{"formula": "rock-salt CdSe", "xc": "PET-OMat-S (machine-learned potential)", "conventional cell volume (Z = 4) [Å³]": 189.9}
{"formula": "NaBC", "sg": "P63/mmc", "xc": "r²SCAN", "unit cell volume (Z = 2) [Å³]": 56.72}
{"formula": "Ho2Co2Si (holmium cobalt silicide)", "sg": "Fdd2", "xc": "GGA-PBE", "unit cell volume [Å³]": 704.4, "number of atoms in the cell": 40}
{"formula": "B4N3P", "sg": "Amm2", "xc": "vdW-DF2", "unit cell volume (Z = 2) [Å³]": 125.5, "volume per atom [Å³]": 7.841}